Calculated properties

1. Ga3B5N5As3 (space group P3m1): OFR2 D(E) averaged from about 0.4 eV below to about 0.4 eV above E_F 0.278 states/eV per atom
2. tetragonal K₂CaZr(C₂O₄)₄·8H₂O (space group I-4): r2SCAN and r2SCAN+rVV10 ε_∞ 2.40, ionic part of the relative permittivity 2.74, optical index n 1.55, birefringence δ 0.001, electronic zero-frequency reflectivity R(0) 0.047, electronic part of the polarisability (α_el) 42.0 Å³ per formula unit
3. hexagonal La₃NiAl₃Sn₂ (space group P-62m): r2SCAN imaginary dielectric function ε_2 (interband only) at 0.5 eV 21, imaginary dielectric function ε_2 (interband only) at 0.75 eV 21, imaginary dielectric function ε_2 (interband only) at 1 eV 21, imaginary dielectric function ε_2 (interband only) at 1.25 eV 24, imaginary dielectric function ε_2 (interband only) at 1.5 eV 28, imaginary dielectric function ε_2 (interband only) at 2 eV 23
4. trigonal Ca₃Pt₉B₂As (space group P-3m1): r2SCAN average partial charge on calcium by Bader partitioning 1.44 e, average partial charge on platinum by Bader partitioning -0.56 e, average partial charge on boron by Bader partitioning 0.28 e, average partial charge on arsenic by Bader partitioning 0.12 e
5. trigonal RbGaZrCl₆ (space group P-31c): r2SCAN+rVV10 electric field gradient V_zz at Rb 0.86 ×10²¹ V/m², (V_xx − V_yy)/V_zz at the Rb site 0.00, magnitude of C_Q(Rb) 2.79 MHz, highest Rb NQR frequency 1.40 MHz, electric field gradient V_zz at Ga 0.97 ×10²¹ V/m², (V_xx − V_yy)/V_zz at the Ga site 0.00
6. tetragonal Ca₅Au₂Cd (space group I4/mcm): r2SCAN reflectance at 450 nm 73 %, reflectance at 550 nm 74 %, reflectance at 633 nm 72 %, reflectance at 650 nm 71 %
7. NaTh2P3 (space group Immm): r2SCAN+rVV10 calculated band gap E_g 0.59 eV
8. CuTaPS5 (space group P-1): r2SCAN+rVV10 calculated lowest direct energy gap with spin–orbit effects 0.44 eV
9. AuCu/diamond (111) contact: r2SCAN with HSE06 band edges (remark: this method failed its lab check) n-type barrier height 3.90 eV, p-type barrier height 1.39 eV
10. Ag2GeTe3 (space group Cmc21), at 300 K: r2SCAN+rVV10 median mean free path (MFP) of heat-conducting phonons 10 nm, median group velocity of heat-carrying phonons 1.3 km s⁻¹, median lifetime of heat-carrying phonons 6.6 ps
11. triclinic Na₂BiCuF₈ (space group P-1): r2SCAN shifted to the HSE06 gap zero-frequency electronic refractive index 1.78, ε_∞ 3.15, refractive index at a wavelength of 589 nm 1.57, birefringence in the long-wavelength limit 0.537, Δn at 589 nm 0.222, direct absorption edge (α = 1 μm⁻¹) 1.51 eV
12. tetragonal Na₅Er₄Si₄O₁₆F (space group I-4): r2SCAN B/G 2.11, speed of sound (longitudinal) 6.03 km s⁻¹, shear sound velocity 3.25 km s⁻¹, Debye-averaged speed of sound 3.63 km s⁻¹, Debye temperature 476 K, minimum lattice thermal conductivity 1.4 W m-1 K-1
13. trigonal Hf₄S₃Se₄Te (space group P3m1): optB88-vdW (remark: doubtful: it includes the strain energy of another functional's geometry) formation enthalpy -1.46 eV/atom
14. tetragonal TlIO₄ (space group I4₁/a): r2SCAN average Bader volume per Tl atom 28.6 Å³, average Bader volume per I atom 12.2 Å³, average Bader volume per O atom 17.4 Å³
15. orthorhombic Tl₃FeCl₆ (space group Cmc2₁): r2SCAN+U+rVV10 magnetic moment 0.00 Bohr magnetons per atom
16. orthorhombic HfTi₆Sn (space group Amm2): r2SCAN Curie–Weiss θ 412 K